DFT results

When TlInAs$_{2}$ (thallium indium arsenide) in P4/mmm is calculated with GGA-PBE, the conventional cell volume is 106.3 Å³ and the number of atoms in the cell is 4.

We ran GGA-PBEsol on the Fe-Al-Ga compound Fe$_{6}$AlGa in Amm2 and found that its cell volume V (16 atoms) is 185.5 Å³ and its volume per atom is 11.59 Å³.

When LiCr2F6 in P42nm is calculated with r2SCAN+U, the volume of the unit cell (18 atoms) is 204.3 Å³.

When Nb$_{2}$GaC (niobium gallium carbide) in R3m is calculated with PET-OMAD-S (machine-learned potential), the cell volume (hexagonal axes, Z = 3) is 169.8 Å³.